Ti2Nb3B2 in Pmmn, spin-orbit: if heavy by isotropic Eliashberg theory in r2SCAN -> isotropic Eliashberg Tc 7.5 K
YNiIn2 in Cmcm by isotropic Eliashberg theory in r2SCAN -> isotropic Eliashberg Tc 0.0 K
ordered Ta0.2Nb0.8Cd in Amm2 by isotropic Eliashberg theory in r2SCAN -> isotropic Eliashberg Tc 5.2 K
CaZr2Pd9 in P4/mmm by isotropic Eliashberg theory in r2SCAN -> isotropic Eliashberg Tc 0.0 K
Au3 Pd1 Sb4 in P-3m1 by isotropic Eliashberg theory in r2SCAN -> isotropic Eliashberg Tc 1.2 K